When Ba2WO5 (Pnma) is calculated with GGA-PBEsol, the cell volume (32 atoms) is 482.6 Å³.
When LiAlSi2O6 (C2/c) is calculated with PBE+D3, the cell volume is 393.2 Å³ and the number of atoms in the cell is 40.
When BaSrSb (P4/nmm) is calculated with r2SCAN+rVV10, the cell volume (6 atoms) is 240.5 Å³.
We ran revTPSS on Mo2GaB2 (Pmmn) and found that its cell volume is 109.7 Å³ and its number of atoms in the cell is 10.